Calculated properties

BiPSr2Zn [P21/m, #11] by r²SCAN+rVV10 => cell volume per atom 31 Å³ per atom